First-principles data

compound, space group, method, result
monoclinic ScRhO3 (scandium rhodium oxide), #14, HSE06 hybrid DFT, computed minimum direct band gap 2.97 eV; computed band gap with SOC 2.96 eV
orthorhombic La2CuTiO6 (lanthanum copper titanium oxide), #29, HSE06 hybrid DFT, computed minimum direct band gap 3.27 eV; crystal density 6.23 g/cm³; decomposition energy ΔE_d (compound minus competing phases) 110 meV per atom
monoclinic C3H5Cl3MnN2, #15, HSE06 hybrid DFT, computed minimum direct band gap 4.58 eV
orthorhombic RbSr2OsO5 (rubidium strontium osmium oxide), #71, HSE06 hybrid DFT, computed minimum direct band gap 2.66 eV